Calculated properties

Task: estimate the r²SCAN result for SnTi2Zr (Cmcm).
Answer: slope of ln(magnetic moment) vs. ln(volume) 5.22 and bulk modulus B 113 GPa

Task: estimate the r²SCAN result for Sc2V3Si4 (P21/c).
Answer: slope of ln(magnetic moment) vs. ln(volume) 20.8 and bulk modulus B 137 GPa

Task: estimate the r²SCAN result for Co2Fe (Cmcm).
Answer: slope of ln(magnetic moment) vs. ln(volume) 0.42 and bulk modulus B 200 GPa

Task: estimate the r²SCAN result for Ni2PdCu6 (P-6m2).
Answer: slope of ln(magnetic moment) vs. ln(volume) 3.31 and bulk modulus B 170 GPa

Task: estimate the r²SCAN result for Ir2CoGa (Fm-3m).
Answer: slope of ln(magnetic moment) vs. ln(volume) 0.70 and bulk modulus B 256 GPa

Task: estimate the r2SCAN+rVV10 result for Mn2Te4Zn (Fd-3m).
Answer: slope of ln(magnetic moment) vs. ln(volume) 0.53 and bulk modulus B 53.6 GPa

Task: estimate the r²SCAN result for MnPd2Zn (Pmmm).
Answer: slope of ln(magnetic moment) vs. ln(volume) 0.35 and bulk modulus B 149 GPa

Q: What does r2SCAN+U give for Ca3Mn4O12Y (Pm)?
A: The slope of ln(magnetic moment) vs. ln(volume) is 0.55 and the bulk modulus B is 186 GPa.

Q: What does r²SCAN give for Al6Ti7 (R-3m)?
A: The slope of ln(magnetic moment) vs. ln(volume) is 5.03 and the bulk modulus B is 114 GPa.

Q: What does r²SCAN give for B7Gd3W (Cmcm)?
A: The slope of ln(magnetic moment) vs. ln(volume) is 0.03 and the bulk modulus B is 168 GPa.

Q: What does r²SCAN give for Al2Fe15Nd2 (R-3m) (remark: 4f moments left out)?
A: The slope of ln(magnetic moment) vs. ln(volume) is 0.64 and the bulk modulus B is 117 GPa.

Q: What does r²SCAN give for ordered FeGa0.5Al0.5 (P4/mmm)?
A: The slope of ln(magnetic moment) vs. ln(volume) is 0.80 and the bulk modulus B is 140 GPa.

Task: estimate the r²SCAN result for L12 Mn3Sb.
Answer: slope of ln(magnetic moment) vs. ln(volume) 0.75 and bulk modulus B 69.4 GPa

Task: estimate the r²SCAN result for CoGa2Zr (I4mm).
Answer: slope of ln(magnetic moment) vs. ln(volume) 26.7 and bulk modulus B 143 GPa

Q: What does r²SCAN give for Ir3O9Sr2 (I23)?
A: The slope of ln(magnetic moment) vs. ln(volume) is 0.06 and the bulk modulus B is 102 GPa.

Q: What does r²SCAN give for BaCo2Ge2 (Fddd)?
A: The slope of ln(magnetic moment) vs. ln(volume) is 3.09 and the bulk modulus B is 74.6 GPa.

Task: estimate the r²SCAN result for Mn2Ni9Zr (P4/mmm).
Answer: slope of ln(magnetic moment) vs. ln(volume) 0.82 and bulk modulus B 182 GPa

Q: What does r²SCAN give for InSnV6 (Pm-3)?
A: The slope of ln(magnetic moment) vs. ln(volume) is 2.06 and the bulk modulus B is 113 GPa.

Task: estimate the r²SCAN result for FeSn2 (Fddd).
Answer: slope of ln(magnetic moment) vs. ln(volume) 0.89 and bulk modulus B 76.5 GPa

Q: What does r²SCAN give for Ca2CuSi (P2_1/m)?
A: The slope of ln(magnetic moment) vs. ln(volume) is 4.26 and the bulk modulus B is 40.8 GPa.

Task: estimate the r2SCAN+rVV10 result for BiY2 (P4/nmm).
Answer: slope of ln(magnetic moment) vs. ln(volume) 1.81 and bulk modulus B 59.7 GPa

Q: What does r²SCAN give for V12CrAl3 (Pmmm)?
A: The slope of ln(magnetic moment) vs. ln(volume) is 3.79.

Q: What does r²SCAN give for CuF6Sr (R-3m)?
A: The slope of ln(magnetic moment) vs. ln(volume) is 0.00 and the bulk modulus B is 65.5 GPa.

Task: estimate the r²SCAN result for FePZr (P4/nmm).
Answer: slope of ln(magnetic moment) vs. ln(volume) 0.91 and bulk modulus B 165 GPa